DFT-r2SCAN gives the (101) surface of PdSn2 (space group I41/acd) (ending in Sn over 2 Sn and, on the other side, ending in Pd over Pd) a mean specific surface energy of 0.73 J m⁻² and an azimuthally averaged mean surface stress (tensile > 0) of 0.7 N/m.

DFT-r2SCAN predicts that the (101) surface of CuRhSiS4 (space group Imma) (ending in Si over Cu and, on the other side, ending in Cu over 3 S) has a mean specific surface energy of 0.91 J m⁻² and an azimuthally averaged mean surface stress (tensile > 0) of 0.0 N/m.

r2SCAN+rVV10 predicts that a (102) slab of copper mercury aluminum selenide CuHg$_{2}$AlSe$_{4}$ (space group I$\bar{4}$, no. 82) (Se-terminated, with CuHg$_{2}$AlSe$_{2}$ beneath) has a mean specific surface energy of 0.47 J m⁻² and an azimuthally averaged mean surface stress (tensile > 0) of 0.3 N/m.

DFT-r2SCAN gives a (100) slab of hafnium tantalum carbide Hf$_{2}$Ta$_{2}$C$_{3}$ (space group C2/m, no. 12) (Hf-terminated, with Ta beneath and, on the other side, C-terminated, with Hf beneath) a mean specific surface energy of 3.43 J m⁻² and an azimuthally averaged mean surface stress (tensile > 0) of -0.2 N/m.

DFT-r2SCAN predicts that CuGe$_{2}$As$_{3}$(011) (space group Imm2, no. 44) (terminated by half a layer of Cu, with As beneath) has a mean specific surface energy of 0.82 J m⁻² and an azimuthally averaged mean surface stress (tensile > 0) of 2.1 N/m.

DFT-r2SCAN gives a (0001) slab of zirconium lead sulfide Zr$_{5}$Pb$_{3}$S (space group P6$_{3}$/mcm, no. 193) (Zr$_{2}$S-terminated, with Zr$_{3}$Pb$_{3}$ beneath and, on the other side, Zr$_{3}$Pb$_{3}$-terminated, with Zr$_{2}$S beneath) a mean specific surface energy of 1.40 J m⁻² and an azimuthally averaged mean surface stress (tensile > 0) of 1.1 N/m.

DFT-r2SCAN predicts that the (111) surface of Rh2CuGe (space group Fm-3m) (ending in Cu over Rh and, on the other side, ending in Rh over Ge) has a mean specific surface energy of 2.06 J m⁻² and an azimuthally averaged mean surface stress (tensile > 0) of 2.8 N/m.

DFT-r2SCAN gives a (10$\bar{1}$1) slab of vanadium iron aluminum silicide VFe$_{4}$AlSi$_{2}$ (space group R$\bar{3}$m, no. 166) (Al-terminated, with Fe beneath and, on the other side, Fe-terminated, with Si, Fe and V beneath) a mean specific surface energy of 3.38 J m⁻² and an azimuthally averaged mean surface stress (tensile > 0) of 2.6 N/m.

DFT-r2SCAN predicts that B$_{2}$AsP(101) (space group I$\bar{4}$2d, no. 122) (terminated by half a layer of B, with As beneath) has a mean specific surface energy of 2.11 J m⁻², an unoccupied surface-state depth (E$_{c}$ − E$_{ss}$) of 0.57 eV and an azimuthally averaged mean surface stress (tensile > 0) of 4.4 N/m.

DFT-r2SCAN gives intermetallic Ba$_{2}$GaSn$_{3}$(20$\bar{1}$) (space group Cm, no. 8) (Sn-terminated, with Ba beneath and, on the other side, Ga-terminated, with Ba beneath) a mean specific surface energy of 0.49 J m⁻² and an azimuthally averaged mean surface stress (tensile > 0) of 0.7 N/m.

DFT-r2SCAN predicts that the (010) surface of Zr3Cr2Ga6 (space group Pmmn) (ending in ZrGa4 over Ga and, on the other side, ending in Ga over Zr) has a mean specific surface energy of 1.61 J m⁻² and an azimuthally averaged mean surface stress (tensile > 0) of 2.1 N/m.

DFT-r2SCAN predicts that intermetallic LiYGa$_{4}$(10$\bar{1}$1) (space group P$\bar{6}$m2, no. 187) (Li-terminated, with Ga beneath and, on the other side, Ga-terminated, with YGa beneath) has a mean specific surface energy of 1.11 J m⁻² and an azimuthally averaged mean surface stress (tensile > 0) of 1.0 N/m.

r2SCAN+rVV10 gives AgCuInGaTe$_{4}$(101) (space group I$\bar{4}$, no. 82) (Te-terminated, with Ga beneath and, on the other side, Cu-terminated, with Te beneath) a mean specific surface energy of 0.47 J m⁻² and an azimuthally averaged mean surface stress (tensile > 0) of 0.3 N/m.

DFT-r2SCAN predicts that ordered Zr$_{1.5}$Ti$_{0.5}$Bi(101) (space group Immm, no. 71) (Zr-terminated, with Ti beneath and, on the other side, Bi-terminated, with Zr beneath) has a mean specific surface energy of 1.48 J m⁻² and an azimuthally averaged mean surface stress (tensile > 0) of 1.5 N/m.

DFT-r2SCAN predicts that CaSbO$_{3}$(0001) (space group R3, no. 146) (Sb-terminated, with 3 O beneath) has a mean specific surface energy of 0.56 J m⁻² and an azimuthally averaged mean surface stress (tensile > 0) of 2.8 N/m.

r2SCAN+rVV10 gives Al$_{2}$TeSe$_{2}$(101) (space group I4$_{1}$md, no. 109) (Se-terminated, with Te and 2 Al beneath and, on the other side, Te-terminated, with Al beneath) a mean specific surface energy of 0.78 J m⁻² and an azimuthally averaged mean surface stress (tensile > 0) of -0.1 N/m.